Compound & System & Theory & Remark & Transition level above valence band (+1/0) [eV] & Transition level below conduction band (+1/0) [eV] & Transition level above valence band (0/-1) [eV] & Transition level below conduction band (0/-1) [eV] \\
\hline
M-type yttrium orthotantalate & native Ta interstitial (Ta$_{i}$) & r²SCAN with HSE06 band edges & further charges may be stable & 4.39 & 1.32 & 4.71 & 1.01 \\